We ran DFT-PBEsol on trigonal Ge3 Pb4 Si1 (space group P3m1) and found that its unit cell volume is 247.9 Å³ and its number of formula units Z is 1.

We ran r²SCAN+rVV10 on Ag2SiTe2S (space group Cmc21) and found that its unit cell volume (24 atoms) is 634.6 Å³.

When TaRh2B2 (space group P31) is calculated with DFT-PBE, the unit cell volume is 184.8 Å³ and the number of formula units Z is 3.

We ran DFT-PBEsol on tetragonal calcium indium vanadium oxide Ca<sub>2</sub>InVO<sub>6</sub> (space group P4/mmm) and found that its unit cell volume is 122.8 Å³ and its number of formula units Z is 1.